First-principles data

formula  space group  method  result
monoclinic Mn(NH2SO3)2·4H2O  P2_1/c, no. 14  r²SCAN+U+rVV10  number of electrons in occupied 3p states per S atom 1.3; S 3p-band center vs. VBM (occupied states) -7.57 eV; number of electrons in occupied 2p states per O atom 5.0; O 2p-band center vs. VBM (occupied states) -4.51 eV
tetragonal MgTa4Pt5  P4/mmm, no. 123  r²SCAN  number of electrons in occupied 5d states per Ta atom 4.0; Ta 5d-band center vs. E_F (occupied states) -2.86 eV; number of electrons in occupied 5d states per Pt atom 8.9; Pt 5d-band center vs. E_F (occupied states) -4.33 eV
tetragonal Nb8RhSi2Sb4  I-42m, no. 121  r²SCAN  number of electrons in occupied 5s states per Sb atom 1.4; Sb 5s-band center vs. E_F (occupied states) -10.68 eV; number of electrons in occupied 5p states per Sb atom 3.4; Sb 5p-band center vs. E_F (occupied states) -4.17 eV
monoclinic CuIn5S8  C2, no. 5  r²SCAN  number of electrons in occupied 3d states per Cu atom 9.7; Cu 3d-band center vs. VBM (occupied states) -1.16 eV; number of electrons in occupied 5s states per In atom 1.0; In 5s-band center vs. VBM (occupied states) -6.99 eV; number of electrons in occupied 5p states per In atom 1.5; number of electrons in occupied 3p states per S atom 4.7
tetragonal Sr2Cu3AgP4  P-4m2, no. 115  r²SCAN  number of electrons in occupied 3d states per Cu atom 9.7; Cu 3d-band center vs. E_F (occupied states) -3.26 eV; number of electrons in occupied 4d states per Ag atom 9.8; Ag 4d-band center vs. E_F (occupied states) -5.10 eV; number of electrons in occupied 3p states per P atom 4.2; P 3p-band center vs. E_F (occupied states) -3.33 eV
YFe(AsO4)2  I-4m2  r²SCAN+U  number of electrons in occupied 4p states per As atom 1.2; As 4p-band center vs. VBM (occupied states) -4.38 eV; number of electrons in occupied 2p states per O atom 5.0; O 2p-band center vs. VBM (occupied states) -2.12 eV
tetragonal MgRhSn4  I4/mcm, no. 140  r²SCAN  number of electrons in occupied 4d states per Rh atom 8.5; Rh 4d-band center vs. E_F (occupied states) -3.02 eV; number of electrons in occupied 5s states per Sn atom 1.6; Sn 5s-band center vs. E_F (occupied states) -7.36 eV; number of electrons in occupied 5p states per Sn atom 2.6; Sn 5p-band center vs. E_F (occupied states) -3.65 eV
orthorhombic Eu2Au3Al4Si2  Cmmm, no. 65  r²SCAN  number of electrons in occupied 5d states per Eu atom 1.8; Eu 5d-band center vs. E_F (occupied states) -3.02 eV; number of electrons in occupied 4f states per Eu atom 6.8; Eu 4f-band center vs. E_F (occupied states) -0.37 eV; number of electrons in occupied 5d states per Au atom 9.5; Au 5d-band center vs. E_F (occupied states) -5.90 eV
Fe3NiIr2  Cmmm  r²SCAN  number of electrons in occupied 3d states per Fe atom 6.5; Fe 3d-band center vs. E_F (occupied states) -3.57 eV; number of electrons in occupied 3d states per Ni atom 8.8; Ni 3d-band center vs. E_F (occupied states) -1.99 eV; number of electrons in occupied 5d states per Ir atom 8.1; Ir 5d-band center vs. E_F (occupied states) -3.41 eV
monoclinic CuMg2V2O8  P2_1/c, no. 14  r²SCAN  number of electrons in occupied 3d states per Cu atom 9.2; Cu 3d-band center vs. VBM (occupied states) -1.95 eV; number of electrons in occupied 3d states per V atom 2.9; V 3d-band center vs. VBM (occupied states) -3.81 eV; number of electrons in occupied 2p states per O atom 5.0; O 2p-band center vs. VBM (occupied states) -2.94 eV
tetragonal WRh5Zn4  P4/mmm, no. 123  r²SCAN  number of electrons in occupied 5d states per W atom 4.8; W 5d-band center vs. E_F (occupied states) -2.99 eV; number of electrons in occupied 4d states per Rh atom 8.6; Rh 4d-band center vs. E_F (occupied states) -2.36 eV; number of electrons in occupied 3d states per Zn atom 10; Zn 3d-band center vs. E_F (occupied states) -6.85 eV
orthorhombic ZrMnAs  Pnma, no. 62  r²SCAN  number of electrons in occupied 4d states per Zr atom 3.3; Zr 4d-band center vs. E_F (occupied states) -2.60 eV; number of electrons in occupied 3d states per Mn atom 5.7; Mn 3d-band center vs. E_F (occupied states) -2.56 eV; number of electrons in occupied 4s states per As atom 1.5; As 4s-band center vs. E_F (occupied states) -12.46 eV
monoclinic Cs6At2Br3  C2/m, no. 12  r²SCAN+rVV10  number of electrons in occupied 5p states per Cs atom 6.0; Cs 5p-band center vs. E_F (occupied states) -10.75 eV; number of electrons in occupied 6p states per At atom 5.7; At 6p-band center vs. E_F (occupied states) -3.88 eV; number of electrons in occupied 4p states per Br atom 5.8; Br 4p-band center vs. E_F (occupied states) -4.70 eV
monoclinic C4H6CuO6  P2_1/c, no. 14  r²SCAN+rVV10  number of electrons in occupied 2p states per O atom 4.7; O 2p-band center vs. VBM (occupied states) -4.35 eV
monoclinic Rb5PaO5  C2/c, no. 15  r²SCAN  number of electrons in occupied 4p states per Rb atom 5.9; Rb 4p-band center vs. VBM (occupied states) -10.60 eV; number of electrons in occupied 6d states per Pa atom 1.9; Pa 6d-band center vs. VBM (occupied states) -2.17 eV; number of electrons in occupied 5f states per Pa atom 1.5; Pa 5f-band center vs. VBM (occupied states) -1.25 eV
double perovskite Ba2SmSbO6  -  r²SCAN  number of electrons in occupied 5p states per Sb atom 1.1; Sb 5p-band center vs. VBM (occupied states) -3.90 eV; number of electrons in occupied 2p states per O atom 5.1; O 2p-band center vs. VBM (occupied states) -1.60 eV